Task: estimate the HSEsol+SOC result for V2Al (I4/mmm, tetragonal).
Answer: conventional cell volume (6 atoms) 81.63 Å³ and volume per atom 13.60 Å³

Q: What does DFT-r2SCAN give for LaPt2Si2 (P4/nmm, tetragonal)?
A: The unit-cell volume (Z = 2) is 182.8 Å³ and the volume per atom is 18.28 Å³.

Q: What does r²SCAN+D3(BJ)+SOC give for In2Ga4NP4As (P1, triclinic)?
A: The cell volume (12 atoms) is 242.9 Å³.

Task: estimate the DFT-PBEsol result for Ta4Ir (I4/m, tetragonal).
Answer: cell volume V 168.1 Å³ and number of formula units Z 2

Task: estimate the r²SCAN+U result for ZnFeP2O7 (P21/c, monoclinic).
Answer: unit cell volume 491.9 Å³ and number of formula units Z 4

Q: What does HSEsol give for MoTi (Pm-3m, cubic)?
A: The cell volume is 30.29 Å³ and the number of formula units Z is 1.

Task: estimate the rev-vdW-DF2 result for VNb2 (I4/mmm).
Answer: unit-cell volume (Z = 2) 98.73 Å³

Task: estimate the SevenNet-l3i5 (machine-learned potential) result for MgZn5Ge3O12 (P1, triclinic).
Answer: unit cell volume (Z = 2) 583.4 Å³ and volume per atom 13.89 Å³

Task: estimate the GFN1-xTB (tight binding) result for AlP (P-6m2).
Answer: volume of the conventional unit cell 36.35 Å³ and number of atoms in the cell 2

Task: estimate the DFT-HSE06 result for Pb3ZnS3Te (R3m, rhombohedral).
Answer: volume of the conventional unit cell (hexagonal axes, Z = 3) 700.8 Å³

Q: What does rev-vdW-DF2 give for BSe (P-3m1, trigonal)?
A: The cell volume V is 66.14 Å³ and the number of atoms in the cell is 4.

Q: What does r²SCAN+rVV10 give for GaSb?
A: The unit cell volume is 227.4 Å³, the number of atoms in the cell is 8 and the volume per atom is 28.43 Å³.

Q: What does DFT-PBEsol give for Ru3CoAl6 (P3m1, trigonal)?
A: The volume of the unit cell is 147.9 Å³, the number of atoms in the cell is 10 and the volume per atom is 14.79 Å³.

Q: What does DFT-PBE give for TiGe (F-43m, cubic)?
A: The cell volume V (8 atoms) is 200.1 Å³.

Task: estimate the DFT-r2SCAN result for orthorhombic SmCrO3.
Answer: cell volume 226.0 Å³ and number of formula units Z 4

Q: What does MACE-MPA-0 (machine-learned potential) give for AlW8 (I4/mmm, tetragonal)?
A: The unit cell volume (18 atoms) is 287.0 Å³ and the volume per atom is 15.94 Å³.

Task: estimate the CHGNet 0.3.0+D3(BJ) (machine-learned potential) result for rhombohedral In2O3.
Answer: conventional cell volume (hexagonal axes, Z = 6) 388.9 Å³

Q: What does DFT-r2SCAN give for LiAuSn (F-43m, cubic)?
A: The cell volume V (Z = 4) is 253.3 Å³.

Q: What does HSEsol+SOC give for ScPtGa (P-6m2, hexagonal)?
A: The unit cell volume (Z = 1) is 49.67 Å³.

Q: What does SevenNet-l3i5 (machine-learned potential) give for PdCoPt3Ni3 (P-4m2, tetragonal)?
A: The volume of the unit cell (Z = 1) is 105.6 Å³ and the volume per atom is 13.21 Å³.

Task: estimate the DFT-r2SCAN result for Rb2BaPo2 (P-3m1, trigonal).
Answer: unit-cell volume 250.5 Å³ and number of formula units Z 1

Task: estimate the MEAM (force field) result for Co2Ni5 (Immm, orthorhombic).
Answer: volume of the conventional unit cell (14 atoms) 153.6 Å³

Q: What does EAM (force field) give for TaMo (Cmmm, orthorhombic)?
A: The unit cell volume (4 atoms) is 66.55 Å³.

Task: estimate the DFT-PBEsol result for Hf2Ge (I4/mcm, tetragonal).
Answer: cell volume 225.4 Å³ and number of atoms in the cell 12